Within DFT (LDA), F4 O2 Os1 Rb2 in C2/m, monoclinic is found to have a volume of the conventional unit cell of 265.3 Å³ and a number of formula units Z of 2.
Within hybrid DFT (HSE06), tetragonal SrZrO3 in I4/mcm is found to have a unit cell volume (20 atoms) of 277.4 Å³ and a volume per atom of 13.87 Å³.